Computed values

compound, space group, method, mean distance from Rb to its 11 nearest neighbours [Å]
CsRbTe2, Pmc21, DFT (r2SCAN), 3.921